DFT results

crystal & space group & functional & volume of the conventional unit cell (Z = 4) [Å³] & volume per atom [Å³] \\
\hline
InVO4 & Cmcm & HSE06 & 326.9 & 13.62 \\